{"compound": "melt-quenched amorphous Si–Al–O–N (23.1 at.% Si, 14.2 at.% Al, 53.3 at.% O and 9.4 at.% N)", "method": "r2SCAN+rVV10", "remark": "a learned potential made the glass; the cells have voids", "cv (harmonic, 100 K) [J/g·K]": 0.236, "cv (harmonic, 150 K) [J/g·K]": 0.396, "cv (harmonic, 200 K) [J/g·K]": 0.534, "cv (harmonic, 250 K) [J/g·K]": 0.650, "cv (harmonic, 300 K) [J/g·K]": 0.747, "cv (harmonic, 400 K) [J/g·K]": 0.890}